With r2SCAN, we obtain for Fe₅Al₆(001) surface (#139) a work function of 3.45 eV. Calculations on a neutral aluminum vacancy defect (Vac(Al)) (13-fold site) in CoAl₃ (#63) (24 atoms per supercell) with PBEsol yield a density of electronic states g(E) within roughly 0.4 eV on either side of the Fermi level of 0.432 states/eV per atom. Calculations on Rb₂NaNiBr₆ (#166) with r2SCAN+U+rVV10 yield an unsigned quadrupole coupling constant (QCC) of Na of 0.366 MHz, a highest pure quadrupole resonance frequency of sodium of 0.183 MHz, an EFG tensor eigenvalue V_zz for Ni of 0.07 ×10²¹ V/m², a (V_xx − V_yy)/V_zz at the Ni site of 0.00, an unsigned quadrupole coupling constant (QCC) of Ni of 0.286 MHz and a highest pure quadrupole resonance frequency of nickel of 0.143 MHz. With HISS, we obtain for Zr2PbB (R-3m) a density of electronic states g(E) within roughly 0.2 eV on either side of the Fermi level of 0.224 states/eV per atom and a mean Fermi velocity ⟨v_F⟩ of 7.371 10⁵ m/s. With PET-OMat-S (machine-learned potential), we obtain for CaGaAlSe₄ (#63) a B_0 of 43 GPa. Calculations on the (100) surface of Mo25Re3 (Amm2) (slab: large) with r2SCAN yield a H₂O adsorption energy using the regularized-restored SCAN (r²SCAN) functional of -0.59 eV. Calculations on TaO(PO4) (Cc) with r2SCAN yield a hole mass 3° off [101̄] of 1.8 m₀, a hole mass 3° off [101] of 4.7 m₀ and a b-axis hole effective mass of 12 m₀. Calculations on BaSn₃Sb₂ (#12) with r2SCAN+rVV10 yield a V/N of 31.9 A^3/atom.